Simulation summary

## Sc-Mn-Ga compound ScMnGa₂ (Cmcm)
r2SCAN results
reflectance (450 nm): 48 %
reflectance (550 nm): 55 %
reflectance (633 nm): 57 %
reflectance (650 nm): 57 %

## Sr₂SbAs₂ (P4/mbm)
r2SCAN+rVV10 results
reflectance (450 nm): 47 %
reflectance (550 nm): 49 %
reflectance (633 nm): 44 %
reflectance (650 nm): 44 %

## Ti-Co-Al compound Ti₄Co₅Al (P4/mmm)
r2SCAN results
reflectance (450 nm): 53 %
reflectance (550 nm): 50 %
reflectance (633 nm): 49 %
reflectance (650 nm): 49 %

## Zr4PdPt (Cmmm)
r2SCAN results
reflectance (450 nm): 58 %
reflectance (550 nm): 60 %
reflectance (633 nm): 62 %
reflectance (650 nm): 62 %

## La-Ni-Cu compound La₅Ni₅Cu₂ (C2/m)
r2SCAN results
reflectance (450 nm): 55 %
reflectance (550 nm): 55 %
reflectance (633 nm): 57 %
reflectance (650 nm): 58 %

## lanthanum molybdenum nitride LaMoN₃ (P4mm)
r2SCAN results
reflectance (450 nm): 39 %
reflectance (550 nm): 34 %
reflectance (633 nm): 31 %
reflectance (650 nm): 31 %

## Th6AsSe2S3 (C2/m)
r2SCAN results
reflectance (450 nm): 22 %
reflectance (550 nm): 61 %
reflectance (633 nm): 72 %
reflectance (650 nm): 74 %

## Ti-Al compound Ti₇Al (Fm3̄m)
r2SCAN results
reflectance (450 nm): 51 %
reflectance (550 nm): 51 %
reflectance (633 nm): 55 %
reflectance (650 nm): 55 %

## Sc₄GeSbSe₂ (P2/m)
r2SCAN results
reflectance (450 nm): 37 %
reflectance (550 nm): 41 %
reflectance (633 nm): 42 %
reflectance (650 nm): 42 %

## La-Pd-Ga compound LaPdGa₅ (P4/mmm)
r2SCAN results
reflectance (450 nm): 64 %
reflectance (550 nm): 68 %
reflectance (633 nm): 69 %
reflectance (650 nm): 68 %

## Mg2Rh5InB2 (P4/mbm)
r2SCAN results
reflectance (450 nm): 46 %
reflectance (550 nm): 52 %
reflectance (633 nm): 50 %
reflectance (650 nm): 50 %

## La-Mg-Al compound LaMg₂Al₂ (I4/mmm)
r2SCAN results
reflectance (450 nm): 61 %
reflectance (550 nm): 59 %
reflectance (633 nm): 58 %
reflectance (650 nm): 58 %

## Y2Ni3CuSn4 (P-4m2)
r2SCAN results
reflectance (450 nm): 42 %
reflectance (550 nm): 43 %
reflectance (633 nm): 43 %
reflectance (650 nm): 45 %

## MgHfB4 (Immm)
r2SCAN results
reflectance (450 nm): 45 %
reflectance (550 nm): 41 %
reflectance (633 nm): 45 %
reflectance (650 nm): 45 %

## La-Pd-Ga-Al compound La₂Pd₄GaAl (P3̄m1)
r2SCAN results
reflectance (450 nm): 37 %
reflectance (550 nm): 42 %
reflectance (633 nm): 49 %
reflectance (650 nm): 51 %

## Bi₃Sb₂Te₂ (C2/m)
r2SCAN+rVV10 results
reflectance (450 nm): 60 %
reflectance (550 nm): 59 %
reflectance (633 nm): 59 %
reflectance (650 nm): 58 %

## platinum germanide Pt₂Ge (P4/nmm)
r2SCAN results
reflectance (450 nm): 48 %
reflectance (550 nm): 52 %
reflectance (633 nm): 55 %
reflectance (650 nm): 56 %

## lanthanum bismuth nitride La₇Bi₃N₂ (I4/mmm)
r2SCAN+rVV10 results
reflectance (450 nm): 37 %
reflectance (550 nm): 33 %
reflectance (633 nm): 27 %
reflectance (650 nm): 26 %

## La-Au-Bi compound LaAu₁₀Bi (Pmmm)
r2SCAN results
reflectance (450 nm): 49 %
reflectance (550 nm): 55 %
reflectance (633 nm): 59 %
reflectance (650 nm): 61 %

## Sc-Ir-Zn compound Sc₂IrZn₁₆ (R3m)
r2SCAN results
reflectance (450 nm): 54 %
reflectance (550 nm): 55 %
reflectance (633 nm): 56 %
reflectance (650 nm): 56 %

## Mg-Pd-Au compound Mg₂Pd₂Au (Cmc2₁)
r2SCAN results
reflectance (450 nm): 55 %
reflectance (550 nm): 58 %
reflectance (633 nm): 68 %
reflectance (650 nm): 69 %

## lanthanum indium nitride La₄InN (Cmcm)
r2SCAN results
reflectance (450 nm): 49 %
reflectance (550 nm): 56 %
reflectance (633 nm): 58 %
reflectance (650 nm): 57 %

## Mg-Cu compound MgCu₅ (R32)
r2SCAN results
reflectance (450 nm): 63 %
reflectance (550 nm): 69 %
reflectance (633 nm): 79 %
reflectance (650 nm): 81 %

## Ta-Nb-Pd compound TaNb₂Pd₈ (C2/m)
r2SCAN results
reflectance (450 nm): 54 %
reflectance (550 nm): 55 %
reflectance (633 nm): 55 %
reflectance (650 nm): 54 %

## Y₃IrAl₃GeSi (P6̄)
r2SCAN results
reflectance (450 nm): 51 %
reflectance (550 nm): 49 %
reflectance (633 nm): 49 %
reflectance (650 nm): 49 %

## Ba-Mg-Ga-Sn compound Ba₂MgGa₄Sn₃ (P4̄m2)
r2SCAN results
reflectance (450 nm): 60 %
reflectance (550 nm): 58 %
reflectance (633 nm): 57 %
reflectance (650 nm): 58 %

## La4Ag3Au (Pm)
r2SCAN results
reflectance (450 nm): 46 %
reflectance (550 nm): 55 %
reflectance (633 nm): 63 %
reflectance (650 nm): 63 %

## Pt-Cu-Au compound Pt₃Cu₁₂Au (P4/mmm)
r2SCAN results
reflectance (450 nm): 58 %
reflectance (550 nm): 63 %
reflectance (633 nm): 68 %
reflectance (650 nm): 68 %

## Ti-V-Al compound Ti₂VAl (Fm3̄m)
r2SCAN results
reflectance (450 nm): 54 %
reflectance (550 nm): 51 %
reflectance (633 nm): 48 %
reflectance (650 nm): 49 %

## Mg-Au-Ga compound MgAu₂Ga₃ (Immm)
r2SCAN results
reflectance (450 nm): 68 %
reflectance (550 nm): 68 %
reflectance (633 nm): 69 %
reflectance (650 nm): 69 %

## strontium molybdenum oxide SrMo₄O₁₂ (Im3̄m)
r2SCAN+U results
reflectance (450 nm): 24 %
reflectance (550 nm): 11 %
reflectance (633 nm): 3 %
reflectance (650 nm): 1 %

## NiPt2Te6 (C2/m)
r2SCAN+rVV10 results
reflectance (450 nm): 50 %
reflectance (550 nm): 51 %
reflectance (633 nm): 51 %
reflectance (650 nm): 51 %